[Boltzmann equation in r²SCAN, with Ga's mass set to 26] MgGa2SiN4 [Pmn21], temperature: 300, grain: 20, mass of: Ga, mass: 26.0: mean lattice thermal conductivity in grains of 20 nm at 300 K by the Boltzmann equation in r2SCAN, with one element's mass changed = 14.40 W/(m K)
[r2SCAN meta-GGA] Rb3V5O14 [P31m]: mean on site force constant (Rb) = 33 N/m, mean on site force constant (V) = 685 N/m, mean on site force constant (O) = 247 N/m
[r2SCAN meta-GGA] Ti2Nb2VB6 [Cmmm]: mean Bader charge (Ti) = 1.36 e, mean Bader charge (Nb) = 0.93 e, mean Bader charge (V) = 1.30 e, mean Bader charge (B) = -0.98 e
[r2SCAN meta-GGA] amorphous SiNO (atomic ratio Si:N:O = 40:40:20), Cl_i defect, mean over sites (remark: the same calculation in HSE06 failed its lab check in oxides; a learned potential made the glass): transition level above valence band (+1/0) = 0.31 eV, transition level above valence band (0/-1) = 0.43 eV, transition level above valence band (+1/-1) = 0.37 eV